At the SevenNet-l3i5 (machine-learned potential) level, MoRu3Si2 (P4/mmm) shows a G_H of 72.31 GPa, a Young's modulus E in the Hill approximation of 200.2 GPa, a C11 of 394.5 GPa, a C12 of 232.1 GPa, a C13 of 242.7 GPa and a C33 of 369.1 GPa.

According to r2SCAN, LaZnAl3 (I-4m2) has a mean Bader atomic volume of lanthanum of 23.7 Å³, a mean Bader atomic volume of zinc of 21.5 Å³ and a mean Bader atomic volume of aluminum of 19.4 Å³.

According to MEAM (force field), PdCo8 (I4/mmm) (+2% biaxial strain in the (001) plane) has a softest optical mode frequency at q = 0 (negative if unstable) of 145.5 cm^-1.

According to HSE06, RuAu4Cu3 (Pmmm) has a DOS within ~0.2 eV of E_F of 0.262 states/eV per atom.

According to r2SCAN+D3(BJ), CdSSe2TeZn3 (Amm2) (remark: doubtful: it includes the strain energy of another functional's geometry) has a mixing enthalpy with respect to Amm2 CdZn3S2Se2 and Amm2 CdZn3Te2Se2 of 56.87 meV per atom.

According to HSE06, Cl6K3Sc (R-3) (+0.8% uniaxial strain along [0001]) has an average volume per atom of 31.3 Å³/atom.

At the r2SCAN+rVV10 level, FeHo6Sb2 (P-62m) shows a reflectance trough wavelength of 460 nm and a reflectance at the dip of 36 %.

According to HSE06, Cd7S4SeTe2 (Imm2) has a Γ-point frequency of the computational cell's topmost phonon branch of 283.4 cm^-1 and a mixing enthalpy with respect to Imm2 Cd7S4Se3 and Imm2 Cd7S4Te3 of 0.488 meV per atom.